DFT results

We ran r2SCAN meta-GGA on NiGaAl intermetallic [No. 216] and found that its conventional cell volume is 177.7 Å³ and its number of atoms in the cell is 12. We ran r2SCAN+rVV10 on C9H17Cl4N3O5Pt [No. 2] and found that its volume of the unit cell (78 atoms) is 820.6 Å³. When palladium germanide (Pd2Ge) [No. 62] is calculated with DFT-LDA, the unit cell volume is 175.2 Å³ and the number of formula units Z is 4. We ran r2SCAN meta-GGA on Li3N [R3m] and found that its volume of the conventional unit cell (hexagonal axes) is 307.4 Å³, its number of formula units Z is 9 and its volume per atom is 8.540 Å³. We ran DFT-LDA on CdSnSSe [No. 123] and found that its unit-cell volume (4 atoms) is 89.93 Å³ and its volume per atom is 22.48 Å³. We ran MACE-MPA-0 (machine-learned potential) on HfRuRhIn intermetallic [No. 129] and found that its unit cell volume (Z = 2) is 134.9 Å³ and its volume per atom is 16.86 Å³. When Hg4CdS3Te2 [No. 8] is calculated with SG4, the volume of the conventional unit cell (20 atoms) is 574.0 Å³. We ran GGA-PBEsol on Si2MoVN4 [P3m1] and found that its volume of the conventional unit cell (Z = 1) is 81.55 Å³. When CdI2-type MgCl2 is calculated with r2SCAN+rVV10, the volume of the unit cell is 66.24 Å³, the number of formula units Z is 1 and the volume per atom is 22.08 Å³. When PbSrTi2O6 [P4mm] is calculated with WC, the unit cell volume is 120.7 Å³ and the number of formula units Z is 1. We ran r2SCAN meta-GGA on cadmium indium sulfide (CdIn2S4) [No. 82] and found that its volume of the unit cell (14 atoms) is 367.5 Å³ and its volume per atom is 26.25 Å³. We ran DFT-LDA on TaNb2P3 [P-6m2] and found that its conventional cell volume (6 atoms) is 91.70 Å³. We ran GGA-PBEsol on GeSnO3 [No. 38] and found that its volume of the unit cell is 132.4 Å³ and its number of atoms in the cell is 10. When NaFeO6Cl [P312] is calculated with TM, the volume of the unit cell (9 atoms) is 97.26 Å³. We ran GGA-PBEsol on Cs2SnBr4Cl2 [I4/mmm] and found that its unit cell volume is 608.0 Å³, its number of formula units Z is 2 and its volume per atom is 33.78 Å³. When Ta4AlSn intermetallic [No. 97] is calculated with GGA-PBEsol, the cell volume V (Z = 2) is 215.3 Å³.